- Co-Zr-Sn compound Co2ZrSn (P4/mmm), (102) facet, slab: large: r2SCAN meta-GGA adsorption energy E_ads of C at the r2SCAN level 1.838 eV, CH3 adsorption energy (r2SCAN) -0.50 eV, atomic carbon adsorption energy minus CH3 adsorption energy from the r²SCAN meta-GGA 2.34 eV